Computed values

DFT-r2SCAN predicts that Fe2RhAu (Pmmm) has an abs(m_spin) on Fe (SOC) of 3.25 Bohr magnetons, an abs(m_spin) on Rh (SOC) of 0.84 Bohr magnetons and a total spin moment M_spin with spin–orbit coupling (SOC) of 7.23 μB per formula unit.
r2SCAN+SOC gives TaTiCo3Cu (R3m) a calculated band-gap energy of 0.00 eV.